Computed values

| Compound | Symmetry | Case | Method | Remark | Result | measured |
|---|---|---|---|---|---|---|
| LuOI | P4/nmm | - | r²SCAN | - | net moment 0.00 μB per atom | - |
| antiperovskite CdNi3N | - | +3% biaxial strain in the (001) plane | r²SCAN | - | density of states within about 0.2 eV of the Fermi level 0.611 states/eV per atom; Drude plasma energy (mean over directions) 3.447 eV; Drude plasma energy (in the basal plane) 3.332 eV; Drude plasma energy (along c) 3.667 eV; resistivity times mean free path, ρλ (mean over directions) 14.26 10⁻¹⁶ Ω m²; resistivity times mean free path, ρλ (in the basal plane) 15.65 10⁻¹⁶ Ω m² | - |
| tetragonal CdCs3Br5 | I4/mcm | - | the Bethe-Salpeter equation (on r2SCAN's bands) | - | total oscillator strength of the first bright exciton 0.64 per nm³; height of the lowest singlet exciton above the lowest triplet 274.7 meV; best-polarised oscillator strength of the first bright exciton 1.0 per nm³; binding energy of the lowest singlet exciton by the Bethe-Salpeter equation 0.604 eV; height of the first bright exciton above the lowest singlet 0.000 meV | - |
| orthorhombic RuNiLiO4 | Imma | - | r2SCAN+U | - | largest atomic moment 1.55 μB; magnetisation 0.16 T; size of the spin polarisation at Fermi level 100 %; lead of parallel spins over the best other order -116 meV per magnetic atom | - |
| orthorhombic TiRb2As2 | Ibam | - | r2SCAN+rVV10 | - | net moment 0.00 μB per atom | - |
| orthorhombic TaAgTe3 | Cmcm | - | r2SCAN+rVV10 | - | density 8.68 g/cm³; cohesive energy 4.06 eV/atom; states at Fermi level 0.109 per eV per atom | - |
| GaN | P63/mmc | - | HSE06+D3(BJ) | - | calculated band gap 2.39 eV | GaN (hexagonal): band gap 3.4 eV (298 K, direct, approximate) |
| trigonal AgRh | P3m1 | - | GGA-PBEsol | - | resistivity at 300 K 12.8 μΩ cm | - |
| triclinic Sb3AsO6 | P-1 | - | an optimally tuned hybrid (PBE-based) | - | tuned share of exact exchange at short range 22.5 %; spread of the Wannier function that it's tuned on 1.02 Å² | - |
| monoclinic Mo2NaO4 | C2/m | - | r2SCAN+rVV10 | - | bulk modulus 118 GPa | - |
| orthorhombic TiAg2BaSe4 | Pma2 | - | r²SCAN | - | net moment 0.00 μB per atom | - |
| hcp Y | P63/mmc | - | r²SCAN | doubtful | mean Fermi velocity 2.819 10⁵ m/s | - |
| rhombohedral ordered YAs0.25P0.75 | R-3m | - | r²SCAN | - | net moment 0.00 μB per atom | - |
| orthorhombic Sn2CuAg | Pmm2 | - | GGA-PBEsol | - | lowest optical phonon at the zone centre (negative if imaginary) 35.99 cm⁻¹ | - |
| orthorhombic RuCeC2 | Amm2 | - | r²SCAN | - | largest atomic moment 0.44 μB; magnetisation 0.00 T; size of the spin polarisation at Fermi level 0.0 %; lead of parallel spins over the best other order -11.1 meV per magnetic atom | - |
| monoclinic Ni3NaO6 | C2/m | - | r2SCAN+U | - | energy of formation -1.04 eV per atom | - |
| trigonal GaNb3HfC3 | P3m1 | - | r²SCAN | - | energy of formation -0.77 eV per atom | - |
| hexagonal ZnKAs | P-6m2 | - | r2SCAN+rVV10 | - | density 3.84 g/cm³; energy above competing phases 10 meV/atom; cohesive energy 2.47 eV/atom | - |
| tetragonal Ge2SiO6 | P42/mnm | - | r²SCAN | - | density 5.66 g/cm³; energy above competing phases 62 meV/atom; cohesive energy 5.43 eV/atom | - |
| NbMo | Pm-3m | - | AM05 | doubtful | mean Fermi velocity 8.664 10⁵ m/s | - |
| α-Ti3Na2Cl8 | - | - | r2SCAN+U | - | energy of formation -1.93 eV per atom | - |
| trigonal TaTi2C2N | P-3m1 | on the lattice of Hf2TaC2N | GGA-PBEsol | - | mean distance to the nearest neighbour 2.246 Å; mean distance from the Ti site to its 6 nearest neighbours 2.247 Å | - |
| tetragonal GaZr2 | I4/mcm | - | r²SCAN | - | density 6.86 g/cm³; energy above competing phases -13 meV/atom; cohesive energy 5.27 eV/atom; states at Fermi level 0.85 per eV per atom | - |
| infinite-layer CuCaO2 | - | at 5 GPa | PBE+D3 | - | volume 11.2 Å³ per atom | - |
| cubic HgAuRa2 | Fm-3m | - | isotropic Eliashberg theory in PBEsol | - | superconducting temperature by isotropic Eliashberg theory 1.7 K | - |
| orthorhombic Pd2K5As2 | Cmcm | - | r2SCAN+rVV10 | - | highest plasma frequency 2.49 eV; ratio of the highest to the middle plasma frequency 3.2 | - |
| orthorhombic CrZnO4 | Cmcm | - | GGA-PBE | - | energy of formation -1.66 eV per atom | - |
| monoclinic PdFeP6 | C2/m | - | r²SCAN | - | density 4.68 g/cm³; energy above competing phases 24 meV/atom; cohesive energy 4.02 eV/atom; states at Fermi level 0.04 per eV per atom | - |
| monoclinic SnCa5Br6 | C2/m | - | DD-r2SCANH with spin-orbit coupling | - | calculated band gap 2.52 eV | - |
| trigonal V16Ta5Zr3 | P3m1 | - | r²SCAN | - | energy of formation -0.04 eV per atom | - |
| monoclinic MgP2O6 | C2/c | temperature: 300 | Boltzmann equation in PET-MAD, on a structure that the potential relaxed and DFT didn't | - | share of the lattice thermal conductivity that is tunnelling between modes at 300 K by the Boltzmann equation in a learned potential 6 %; share of the heat-carrying phonons' scattering that is by four-phonon collisions at 300 K by the Boltzmann equation in a learned potential 16 %; free path beyond which half of the heat is carried at 300 K by the Boltzmann equation in a learned potential 12.4 nm | - |
| trigonal SnPbNaH | P3m1 | - | r²SCAN | - | net moment 0.00 μB per atom | - |